DFT results

Calculations on GaSc$_3$N$_4$ (P-43m) with r²SCAN yield a conventional cell volume of 110.1 Å³ and a number of formula units Z of 1.
With PBE, we obtain for AcNi2Al3 (Cmcm) a conventional cell volume (24 atoms) of 428.6 Å³ and a volume per atom of 17.86 Å³.
With r²SCAN, we obtain for Rh$_2$TaB$_2$ (P3$_1$) a conventional cell volume (15 atoms) of 168.8 Å³ and a volume per atom of 11.25 Å³.
Calculations on GaB15As8P8 (C2) with r2SCANh yield a conventional cell volume of 834.6 Å³ and a number of atoms in the cell of 64.
Calculations on LiGeI$_3$ (Cmc2$_1$) with HSE06+D3 yield a conventional cell volume of 619.8 Å³ and a number of atoms in the cell of 20.
With r²SCAN, we obtain for OsW$_2$B$_2$ (Pnnm) a conventional cell volume of 223.0 Å³ and a number of formula units Z of 4.
Calculations on Co$_2$B (dicobalt boride) (I4/mcm) with revPBE+D3 yield a conventional cell volume of 100.3 Å³, a number of atoms in the cell of 12 and a volume per atom of 8.360 Å³.
With PBEsol, we obtain for TiSiC$_2$ (P6$_3$mc) a conventional cell volume of 92.72 Å³, a number of atoms in the cell of 8 and a volume per atom of 11.59 Å³.
With PBE, we obtain for CdSbS$_2$Cl (Pnma) a conventional cell volume of 488.8 Å³ and a number of atoms in the cell of 20.
Calculations on cubic germanium monotelluride (Fm-3m) with PBEsol yield a conventional cell volume of 206.2 Å³ and a number of atoms in the cell of 8.
With r²SCAN, we obtain for Eu$_2$Li$_4$KP$_4$ (Immm) a conventional cell volume (Z = 2) of 436.0 Å³.
With revPBE+D3, we obtain for chromium germanium carbide MAX phase (P6$_3$/mmc) a conventional cell volume (8 atoms) of 86.48 Å³.
Calculations on CSi$_7$ (I-42m) with GFN1-xTB (tight binding) yield a conventional cell volume (Z = 2) of 299.6 Å³.
Calculations on CoAl2O4 (Fd-3m) with r2SCAN+U+rVV10 yield a conventional cell volume of 529.8 Å³ and a number of formula units Z of 8.
Calculations on ZnAuBa (P6$_3$/mmc) with r²SCAN yield a conventional cell volume (6 atoms) of 167.2 Å³.
With r²SCAN, we obtain for PtYP (P-6m2) a conventional cell volume (Z = 1) of 57.07 Å³.
Calculations on Al$_2$ZnZr (P4/mmm) with optPBE-vdW yield a conventional cell volume of 68.64 Å³ and a number of atoms in the cell of 4.
With r²SCAN, we obtain for AgPt$_2$Y$_2$ (P4/mbm) a conventional cell volume (Z = 2) of 214.9 Å³.
Calculations on Nb8Pb (I4/mmm) with r2SCAN+rVV10 yield a conventional cell volume of 334.5 Å³ and a number of atoms in the cell of 18.
With r²SCAN, we obtain for Cu$_2$Y (Imma) a conventional cell volume (12 atoms) of 212.3 Å³.
With LDA, we obtain for Pt$_2$NbS$_2$Se$_4$ (P3m1) (remark: doubtful: it relaxed to a cell whose proportions differ from the given one's by over 8%) a conventional cell volume (Z = 1) of 173.6 Å³.
Calculations on Al$_4$Cu$_2$NiPt (Pmmm) with BEEF-vdW yield a conventional cell volume of 108.0 Å³ and a number of formula units Z of 1.
Calculations on HfTaNb (Imma) with PET-MAD-S 1.6 (machine-learned potential) yield a conventional cell volume (12 atoms) of 241.5 Å³ and a volume per atom of 20.13 Å³.
Calculations on Cu5In (Cmmm) with PET-OMAD-S (machine-learned potential) yield a conventional cell volume of 154.5 Å³ and a number of atoms in the cell of 12.